Computed values

[r²SCAN+rVV10] Ba2SrAl2P4 (C2/m): pressure coefficient of the band gap dE_g/dP = -54.3 meV/GPa, calculated volume deformation potential of the band gap a_V = 2.49 eV, calculated V(∂E_g^dir/∂V) = 2.34 eV, inverse volume compressibility = 45.8 GPa
[DFT-r2SCAN] orthorhombic CaZnGa4 (Cmcm, #63): calcium electric field gradient (V_zz) = -0.48 ×10²¹ V/m², Ca-site field-gradient asymmetry parameter = 0.17, magnitude of e²qQ/h at the Ca site = 0.475 MHz, highest Ca NQR frequency = 0.102 MHz, zinc electric field gradient (V_zz) = -0.58 ×10²¹ V/m², Zn-site field-gradient asymmetry parameter = 0.55
[DFT-HSE06] RbNaCd2Br6 (R3): calculated electronic band gap = 2.82 eV
[DFT-r2SCAN] orthorhombic Cs2Ni3S4 (Fmmm, #69): mean Bader basin volume V_Bader of Cs = 36.4 Å^3, mean Bader basin volume V_Bader of Ni = 13.8 Å^3, mean Bader basin volume V_Bader of S = 26.4 Å^3
[PET-OMat-S (machine-learned potential)] cubic Rh7Zn (Fm-3m, #225): v_L (polycrystal) = 5.753 km/s, v_t (polycrystal) = 3.199 km/s, elastic-constant Debye temperature T_D = 440.1 K
[DFT-r2SCAN] monoclinic Ni4Au2Ag3 (C2/m, #12): a-axis length = 8.360 Å, unit-cell parameter b = 3.900 Å, lattice parameter c = 8.143 Å, theoretical density = 12.32 g cm⁻³, average nearest-neighbor distance ⟨d_NN⟩ = 2.656 Å, β (conventional cell) = 104.7 degrees
[DFT-r2SCAN] monoclinic MgIr2Cu (C2/m, #12): C46 = 31.7 GPa
[r²SCAN+rVV10] rhombohedral CsAgIn2Cl8 (R-3, #148): ab-plane effective electron mass = 0.47 m_0, c-axis electron effective mass = 0.62 m_0
[DFT-PBEsol] trigonal Pt2Al3 (P-3m1, #164): density of states within about 0.4 eV of the Fermi energy = 0.185 states/eV per atom
[r²SCAN+rVV10] monoclinic Li2In2Te3S (C2, #5): DOS effective mass m_d* of the conduction band = 0.27 m_0, effective density of states in the conduction band at 300 K = 3.4e+18 per cm³, energy separation to the next conduction band = 0.75 eV, valence-band hole effective mass = 0.56 m_0, m_h* (DOS) = 1.1 m_0, N_v at 300 K = 2.9e+19 per cm³
[DFT (LDA)] monoclinic Pb2SnI6 (C2/m, #12): harmonic mean of the directional hole effective masses = 0.581 m_0, isotropic shear modulus μ (Hill approximation) = 7.71 GPa, Hill Young's modulus E_H = 20.37 GPa, ν_H = 0.322
[r²SCAN+rVV10] tetragonal YSnOSe2 (P4/nmm, #129): O 2p orbital occupancy per atom = 4.9, normalized first moment of the occupied O 2p projected density of states about E_F = -3.34 eV, Se 4p orbital occupancy per atom = 4.5, normalized first moment of the occupied Se 4p projected density of states about E_F = -2.68 eV